P42/nmc HfO2(100) on P3121 GeO2(10-11) was studied in r2SCAN+rVV10, where its shortest distance across equals 1.75 Å and its interface dipole equals -1.74 eV.
cobalt monogermanide (001)/CZTSe(001) was studied in r2SCAN+rVV10, where its shortest distance across equals 2.32 Å.